{"formula": "MgAu2O4", "sg": "I41/a", "xc": "MACE-MPA-0 (machine-learned potential)", "lowest ω_opt(Γ) (< 0 if imaginary) [cm-1]": -96.39}
{"formula": "tetragonal SrCuOF", "sg": "P4/nmm, tetragonal", "xc": "SevenNet-0 (machine-learned potential)", "lowest ω_opt(Γ) (< 0 if imaginary) [cm-1]": -182.6}
{"formula": "Nb3Cr", "sg": "P4/mmm", "xc": "SevenNet-l3i5 (machine-learned potential)", "lowest ω_opt(Γ) (< 0 if imaginary) [cm-1]": 73.34}
{"formula": "monoclinic CdHgSe2", "sg": "Cm, monoclinic", "case": "(001) plane strained biaxially by -0.75%", "xc": "PET-MAD-S 1.6+D3(BJ) (machine-learned potential)", "lowest ω_opt(Γ) (< 0 if imaginary) [cm-1]": 21.82}
{"formula": "rhombohedral Cu5Sn", "sg": "R32, rhombohedral", "xc": "r2SCAN", "lowest ω_opt(Γ) (< 0 if imaginary) [cm-1]": 78.96}
{"formula": "orthorhombic InGaPSb", "sg": "Pmm2, orthorhombic", "xc": "PBEsol", "lowest ω_opt(Γ) (< 0 if imaginary) [cm-1]": 28.78}
{"formula": "tetragonal Pt2AgAu5", "sg": "I4/mmm, tetragonal", "case": "uniaxial ε_[110] = -3%, ε_⊥ = 0", "xc": "PBEsol", "lowest ω_opt(Γ) (< 0 if imaginary) [cm-1]": 63.58}
{"formula": "rhombohedral BeZn4S2Se3", "sg": "R3m, rhombohedral", "xc": "HSE06", "lowest ω_opt(Γ) (< 0 if imaginary) [cm-1]": 42.05}